Calculations on cubic Fe$_4$RhAu (F$\bar{4}$3m) with r²SCAN yield a DOS(E$_F$) (with SOC) of 0.53 per eV per atom.
Calculations on orthorhombic Hf$_2$ZrIrAu$_2$Ga$_3$ (Amm2) with r²SCAN yield a DOS(E$_F$) (with SOC) of 0.38 per eV per atom.
Calculations on monoclinic Y$_3$Pd$_2$Pt (P2$_1$/m) with r²SCAN yield a DOS(E$_F$) (with SOC) of 0.60 per eV per atom.
Calculations on monoclinic Mn$_2$TaSe$_6$ (C2/m) with r2SCAN+rVV10 yield a DOS(E$_F$) (with SOC) of 0.37 per eV per atom.
Calculations on Mg8InSn4 (Pm-3m) with r²SCAN yield a DOS(E$_F$) (with SOC) of 0.27 per eV per atom.
With r²SCAN, we obtain for orthorhombic KPb$_2$IrO$_6$ (Pnnm) a DOS(E$_F$) (with SOC) of 0.22 per eV per atom.
With r²SCAN, we obtain for tetragonal ZrAgSn$_2$ (P4/nmm) a DOS(E$_F$) (with SOC) of 0.48 per eV per atom.
With r²SCAN, we obtain for orthorhombic FePd$_2$Pt$_3$ (Cmmm) a DOS(E$_F$) (with SOC) of 0.69 per eV per atom.
Calculations on rhombohedral Ag$_4$SnP$_{10}$ (R3m) with r²SCAN yield a DOS(E$_F$) (with SOC) of 0.019 per eV per atom.
With r²SCAN, we obtain for TiTa2Fe3 (P4/mmm) a DOS(E$_F$) (with SOC) of 0.58 per eV per atom and a spin-orbit-corrected cohesive energy E$_{coh}$ of 5.69 eV/atom.
With r²SCAN, we obtain for tetragonal Sr$_2$PtAu$_3$Sn$_4$ (P$\bar{4}$m2) a DOS(E$_F$) (with SOC) of 0.45 per eV per atom.
Calculations on orthorhombic Y$_3$Au$_4$In$_2$ (Amm2) with r²SCAN yield a DOS(E$_F$) (with SOC) of 0.58 per eV per atom.
With r²SCAN, we obtain for Mo6Ni3IrN2 (P21) a DOS(E$_F$) (with SOC) of 0.61 per eV per atom.
Calculations on monoclinic ZrAu$_6$Ga (C2/m) with r²SCAN yield a DOS(E$_F$) (with SOC) of 0.23 per eV per atom.
Calculations on tetragonal Ba$_2$Au$_3$Zn$_4$Bi (P$\bar{4}$m2) with r²SCAN yield a DOS(E$_F$) (with SOC) of 0.47 per eV per atom.
Calculations on tetragonal Y$_2$AlSn$_2$ (P4/mbm) with r²SCAN yield a DOS(E$_F$) (with SOC) of 0.52 per eV per atom.
Calculations on tetragonal AcRu$_2$Si$_2$ (I4/mmm) with r²SCAN yield a DOS(E$_F$) (with SOC) of 0.30 per eV per atom.
With r²SCAN, we obtain for hexagonal Sc$_2$Ir$_3$Si (P6$_3$/mmc) a DOS(E$_F$) (with SOC) of 0.48 per eV per atom and a spin-orbit-corrected cohesive energy E$_{coh}$ of 6.36 eV/atom.
With r2SCAN+rVV10, we obtain for Ag₂CuSnSe₃S (Cm) a DOS(E$_F$) (with SOC) of 0.57 per eV per atom.
With r²SCAN, we obtain for tetragonal BaLa$_2$Ta$_2$N$_6$ (I4/mmm) a DOS(E$_F$) (with SOC) of 0.04 per eV per atom.
With r2SCAN+rVV10, we obtain for mercury uranium fluoride (Hg₃UF₆) (P3̄1m) a DOS(E$_F$) (with SOC) of 0.09 per eV per atom.
Calculations on KAu4Sn6 (Fddd) with r²SCAN yield a DOS(E$_F$) (with SOC) of 0.29 per eV per atom.
With r²SCAN, we obtain for orthorhombic PrPtGa (Pnma) a DOS(E$_F$) (with SOC) of 0.53 per eV per atom.
Calculations on Ca3Au4Ga4 (Immm) with r²SCAN yield a DOS(E$_F$) (with SOC) of 0.42 per eV per atom.
With r²SCAN, we obtain for terbium iridium boride (TbIr₂B₂) (Fddd) a DOS(E$_F$) (with SOC) of 0.40 per eV per atom.
Calculations on orthorhombic Mg$_6$Ag$_5$Au (Cmmm) with r²SCAN yield a DOS(E$_F$) (with SOC) of 0.26 per eV per atom.
Calculations on tetragonal Er$_2$Au$_2$Sn (P4$_2$/mnm) with r²SCAN yield a DOS(E$_F$) (with SOC) of 0.29 per eV per atom.
Calculations on Ca2Ni2Sn3 (C2/m) with r²SCAN yield a DOS(E$_F$) (with SOC) of 0.46 per eV per atom.
With r2SCAN+rVV10, we obtain for orthorhombic Au$_3$Bi$_2$Sb (Cmcm) a DOS(E$_F$) (with SOC) of 0.39 per eV per atom.
Calculations on orthorhombic Ti$_3$FeIr$_2$GaAl$_2$ (Amm2) with r²SCAN yield a DOS(E$_F$) (with SOC) of 0.30 per eV per atom.
Calculations on Cs4TlAg3F12 (Im-3m) with r²SCAN yield a DOS(E$_F$) (with SOC) of 0.15 per eV per atom.
With r²SCAN, we obtain for rhombohedral Na$_3$MnPu$_3$S$_8$ (R$\bar{3}$m) a DOS(E$_F$) (with SOC) of 0.79 per eV per atom.